Computed values

Na6HF5 (C2/m, No. 12); DFT-r2SCAN; elastic constant (C11): 89.2 GPa; elastic constant (C12): 24.7 GPa; elastic constant (C13): 29.0 GPa; elastic constant (C22): 89.6 GPa; elastic constant (C23): 29.1 GPa; elastic constant (C33): 85.2 GPa
intermetallic La6ZnIn (I4/mmm, No. 139); DFT-r2SCAN; elastic constant (C11): 53.3 GPa; elastic constant (C12): 24.3 GPa; elastic constant (C13): 26.8 GPa; elastic constant (C33): 42.1 GPa; elastic constant (C44): 31.5 GPa; elastic constant (C66): 17.5 GPa
CoPd2Pt2 (I4/mmm); DFT-r2SCAN; elastic constant (C11): 399 GPa; elastic constant (C12): 104 GPa; elastic constant (C13): 167 GPa; elastic constant (C33): 279 GPa; elastic constant (C44): 92.4 GPa; elastic constant (C66): 45.2 GPa
intermetallic Y8Ag2Ga (C2/m, No. 12); DFT-r2SCAN; elastic constant (C11): 89.8 GPa; elastic constant (C12): 30.6 GPa; elastic constant (C13): 38.6 GPa; elastic constant (C22): 94.5 GPa; elastic constant (C23): 36.8 GPa; elastic constant (C33): 83.5 GPa
Zn2Sn2As3N (C2); DFT-r2SCAN; elastic constant (C44): 51.2 GPa; elastic constant (C55): 35.6 GPa; elastic constant (C66): 54.1 GPa; elastic constant (C15): -13.3 GPa; elastic constant (C25): 0.6 GPa; elastic constant (C35): 12.9 GPa
hafnium niobium carbide Hf5NbC6 (C2/m, No. 12); DFT-r2SCAN; elastic constant (C46): 10.3 GPa
Ni8SiB2 (C2/m); DFT-r2SCAN; elastic constant (C46): -24.6 GPa
Ba3FeSb2O6 (C2/m); r²SCAN+U; elastic constant (C46): 9.9 GPa
intermetallic CaAu4Sn12 (Im-3, No. 204); DFT-r2SCAN; elastic constant (C11): 101 GPa; elastic constant (C12): 52.1 GPa; elastic constant (C44): 16.4 GPa
CrH2P3O10 (P21/c); r²SCAN+U; elastic constant (C11): 86.0 GPa; elastic constant (C12): 26.1 GPa; elastic constant (C13): 9.1 GPa; elastic constant (C22): 97.5 GPa; elastic constant (C23): 17.1 GPa; elastic constant (C33): 74.7 GPa
Ba7Ca2Mn3Cr2O20 (C2/m, No. 12); r²SCAN+U; elastic constant (C46): -2.4 GPa
CuGaSiSe4 (I-4); DFT-r2SCAN; elastic constant (C16): -0.4 GPa
Ca6Ag2Sn7 (C2/m); DFT-r2SCAN; elastic constant (C44): 29.3 GPa; elastic constant (C55): 28.2 GPa; elastic constant (C66): 22.0 GPa; elastic constant (C15): 1.8 GPa; elastic constant (C25): -3.0 GPa; elastic constant (C35): 3.0 GPa
cuprous hexafluorophosphate (Fm-3m, No. 225); DFT-r2SCAN; elastic constant (C11): 52.8 GPa; elastic constant (C12): 38.3 GPa; elastic constant (C44): 2.8 GPa
intermetallic HoRhIn5 (P4/mmm, No. 123); DFT-r2SCAN; elastic constant (C11): 141 GPa; elastic constant (C12): 41.9 GPa; elastic constant (C13): 56.4 GPa; elastic constant (C33): 135 GPa; elastic constant (C44): 37.3 GPa; elastic constant (C66): 33.4 GPa
GdNbO4 (I41/a); DFT-r2SCAN (remark: elastically unstable); elastic constant (C11): 243 GPa; elastic constant (C12): 129 GPa; elastic constant (C13): 73.4 GPa; elastic constant (C33): 205 GPa; elastic constant (C44): 38.0 GPa; elastic constant (C66): 12.5 GPa